Computed values

Crystal, Space group, Case, Functional, Remark, Result
orthorhombic lanthanum orthotantalate, -, "Vac_O center, site 4a at 0 0.09 0.58", r²SCAN with HSE06 band edges, "further charges may be stable; The perfect crystal gains by a distortion that a defect or a carrier set off in the larger supercell, so it is probably unstable at 0 K, and these numbers are for the undistorted form", unpaired electrons (charge +2) 0.00; unpaired electrons (charge +1) 1; unpaired electrons (charge 0) 0.00
Li8N2Te, I41md, C_N center, r²SCAN with HSE06 band edges, -, unpaired electrons (charge +1) 2; unpaired electrons (charge 0) 1; unpaired electrons (charge -1) 0.00
high-temperature clinoenstatite (magnesium metasilicate), -, "Ce_Mg center, site 4e at 0 0.74 0.25", r²SCAN with HSE06 band edges, further charges may be stable, unpaired electrons (charge +2) 0.00; unpaired electrons (charge +1) 1; unpaired electrons (charge 0) 2
dolomite calcium magnesium dicarbonate, -, Co_Mg center, r²SCAN with HSE06 band edges, -, unpaired electrons (charge +2) 1; unpaired electrons (charge +1) 0.00; unpaired electrons (charge 0) 3; unpaired electrons (charge -1) 2
titanite-type CaAlSiO4F, -, P_Si center, r²SCAN with HSE06 band edges, -, unpaired electrons (charge +1) 0.00; unpaired electrons (charge 0) 1; unpaired electrons (charge -1) 0.00
PtO2, P63mc, Pt vacancy, r²SCAN+rVV10 with HSE06 band edges, further charges may be stable, unpaired electrons (charge 0) 0.00; unpaired electrons (charge -1) 3; unpaired electrons (charge -2) 2; unpaired electrons (charge -3) 1
bismuth pyrotitanate (Bi2Ti2O7), C2/m, "Vac_O center, site 8j at 0.23 0.33 0.74", r²SCAN with HSE06 band edges, further charges may be stable, unpaired electrons (charge +2) 0.00; unpaired electrons (charge 0) 0.00; unpaired electrons (charge -1) 1; unpaired electrons (charge -2) 0.00
Sr2ZrO4, Pbam, "N_O center, site 4g at 0.21 0.05 0", r²SCAN with HSE06 band edges, further charges may be stable, unpaired electrons (charge +3) 0.00; unpaired electrons (charge +2) 1; unpaired electrons (charge 0) 1; unpaired electrons (charge -1) 0.00